DFT results

When Ba2Cu3Ga4Pd (space group #115) is calculated with r2SCAN, the unit-cell volume is 211.4 Å³, the number of formula units Z is 1 and the volume per atom is 21.14 Å³.
We ran PBEsol on CoFeGa (space group #107) and found that its volume of the conventional unit cell (6 atoms) is 69.20 Å³.
When CeInPt (space group #189) is calculated with PBE, the unit-cell volume (9 atoms) is 206.9 Å³.
When C2Ti3 (space group #167) is calculated with r2SCAN+SOC, the cell volume V (hexagonal axes, 30 atoms) is 358.5 Å³.
We ran r2SCAN on N7Ru2Sr5 (space group #2) and found that its volume of the unit cell (Z = 2) is 484.1 Å³.
When TaTi4Zn3 (space group #123) is calculated with r2SCAN, the unit cell volume (8 atoms) is 128.5 Å³ and the volume per atom is 16.06 Å³.
When bismuth magnesium titanate (space group #14) is calculated with r2SCAN, the unit cell volume is 241.0 Å³, the number of atoms in the cell is 20 and the volume per atom is 12.05 Å³.
We ran PET-OMat-S (machine-learned potential) on Ce2Pt4ZnPb3 (space group P-4m2) and found that its cell volume (Z = 1) is 231.8 Å³ and its volume per atom is 23.18 Å³.